First-principles data

NbVPd6 (space group P4/mmm, tetragonal) by r2SCAN meta-GGA → maximum spin moment within an atomic sphere 2.19 Bohr magnetons
VTeF2 (space group P2/c) by r²SCAN+U+rVV10 → maximum spin moment within an atomic sphere 2.24 Bohr magnetons
FePtPaO6 (space group P-31c) by r²SCAN+U → maximum spin moment within an atomic sphere 4.02 Bohr magnetons, average spin splitting in the highest 1 eV of occupied states 0.026 eV, mean spin-splitting energy over the first 1 eV of the unoccupied bands 0.015 eV, energy by which the best altermagnetic configuration is favored over the best non-altermagnetic one 5.9 meV per magnetic atom
Be4MnSe5 (space group I-4, tetragonal) by r2SCAN meta-GGA → maximum spin moment within an atomic sphere 4.26 Bohr magnetons
scheelite-type yttrium chromate(V) by r²SCAN+U → maximum spin moment within an atomic sphere 0.80 Bohr magnetons
CsUOsO6 (space group Imma, orthorhombic) by r2SCAN meta-GGA → maximum spin moment within an atomic sphere 0.99 Bohr magnetons, average spin splitting in the highest 1 eV of occupied states 0.036 eV, mean spin-splitting energy over the first 1 eV of the unoccupied bands 0.045 eV, energy by which the best altermagnetic configuration is favored over the best non-altermagnetic one 0.4 meV per magnetic atom
SrFe2Ga3 (space group Cmcm) by r2SCAN meta-GGA → maximum spin moment within an atomic sphere 2.65 Bohr magnetons, energy by which the best altermagnetic configuration is favored over the best non-altermagnetic one -403 meV per magnetic atom
KCoP3O9 (space group P-6c2, hexagonal) by r²SCAN+U → maximum spin moment within an atomic sphere 2.67 Bohr magnetons, average spin splitting in the highest 1 eV of occupied states 0.004 eV, mean spin-splitting energy over the first 1 eV of the unoccupied bands 0.00 eV, energy by which the best altermagnetic configuration is favored over the best non-altermagnetic one 0.0 meV per magnetic atom